Computed values

According to MEAM (force field), PdCo (Fd3̄m) has a unit cell volume of 418.4 Å³, a number of formula units Z of 16 and a volume per atom of 13.08 Å³.